At the r²SCAN level, HfScAcBaO<sub>6</sub> (P2<sub>1</sub>) shows a volume of the conventional unit cell of 284.6 Å³ and a number of atoms in the cell of 20. According to PBEsol, ZrHfB<sub>4</sub> (Immm) has a volume of the conventional unit cell of 118.9 Å³ and a number of formula units Z of 2.